Simulation summary

C4H12CoN2O6S2 (space group P21/c, No. 14)
functional: r²SCAN+rVV10
volume of the unit cell (Z = 2): 470.9 Å³

NpSi (space group P21/m, No. 11)
functional: GGA-PBEsol
remark: doubtful: this method may have relaxed the cell to another structure than the given one
volume of the unit cell (8 atoms): 148.4 Å³

Y6Sc4InGaN12 (space group C2/m)
functional: r²SCAN
volume of the unit cell: 633.6 Å³
number of formula units Z: 2

KCd2F5 (space group Immm, No. 71)
functional: r²SCAN+D3(BJ)-ATM
volume of the unit cell: 231.1 Å³
number of formula units Z: 2